DFT results

orthorhombic W₃MoNb₆ (Amm2) was studied in DFT-PBEsol, where its unit cell volume equals 332.7 Å³ and its number of formula units Z equals 2.